rhombohedral ordered Ga$_{0.5}$Al$_{0.5}$Sb in R3m by r²SCAN => large-polaron binding energy for holes 3 meV, electron Fröhlich polaron binding energy 1 meV
corundum-type Ga$_{2}$O$_{3}$ by r²SCAN => large-polaron binding energy for holes 270 meV, electron Fröhlich polaron binding energy 93 meV
CaO2 in Pna21 by r²SCAN (remark: The zero-point shift is larger than 1.5 eV, far beyond any that we have tested, so it's doubtful) => large-polaron binding energy for holes 476 meV, electron Fröhlich polaron binding energy 295 meV